BiAg2AsSe4 (space group Imma, No. 74) by PBEsol -> volume of the conventional unit cell 713.0 Å³, number of formula units Z 4, volume per atom 22.28 Å³
WC-type ZrSe by PBEsol -> volume of the conventional unit cell 38.82 Å³, number of formula units Z 1
InZn10CuS12 (space group P31m, No. 157) by r2SCANh -> volume of the conventional unit cell 478.6 Å³, number of formula units Z 1
CaNi4SiP2 (space group P4/mmm) by PBEsol -> volume of the conventional unit cell 105.2 Å³, number of formula units Z 1, volume per atom 13.15 Å³
ZnCu2SiSe2S2 (space group C2, No. 5) by HSE06+D3 -> volume of the conventional unit cell 303.2 Å³, number of formula units Z 2
PbSnSi (space group P3m1, No. 156) by HSE06 -> volume of the conventional unit cell 188.3 Å³, number of formula units Z 2, volume per atom 31.39 Å³
GaIn2Ni3 (space group P-6m2, No. 187) by r²SCAN -> volume of the conventional unit cell (6 atoms) 95.64 Å³
RhLaTe (space group F-43m, No. 216) by WC -> volume of the conventional unit cell (12 atoms) 298.0 Å³, volume per atom 24.84 Å³